Simulation summary

[DFT-r2SCAN] CsCl-type PdMg [Pm-3m], ε_biax = -1% in the (001) plane (remark: doubtful): mean Fermi velocity = 6.581 10⁵ m/s, energy relative to the unstrained cell = -1.830 meV/atom
[DFT-PBE] hexagonal ZrHfN2 [P-6m2] (remark: doubtful): mean Fermi velocity = 4.653 10⁵ m/s
[DFT (LDA)] CsCl-type AlIr, external pressure of 10 GPa: mean Fermi velocity = 4.829 10⁵ m/s
[DFT-PBE] hexagonal zirconium monotelluride [P-6m2], uniaxially strained by +2.4% along [0001], zero transverse strain: mean Fermi velocity = 2.615 10⁵ m/s, energy relative to the unstrained cell = 7.626 meV/atom, uniaxial stress, positive in tension = 4.160 GPa
[DFT-PBE] hexagonal titanium phosphide [P6_3/mmc] (remark: doubtful): mean Fermi velocity = 3.246 10⁵ m/s
[DFT-PBEsol] cubic MoTa [Pm-3m] (remark: doubtful): mean Fermi velocity = 8.014 10⁵ m/s
[DFT-r2SCAN] hcp Cd [P63/mmc], +1.5% biaxial strain in the (10-10) plane, other dimensions held: mean Fermi velocity = 13.32 10⁵ m/s, Drude plasma energy (mean over directions) = 7.757 eV, resistivity times mean free path, ρλ (mean over directions) = 12.79 10⁻¹⁶ Ω m², mean in-plane stress, positive in tension = 1.684 GPa
[DFT-r2SCAN] tetragonal NiRu [P4/mmm] (remark: doubtful): mean Fermi velocity = 4.039 10⁵ m/s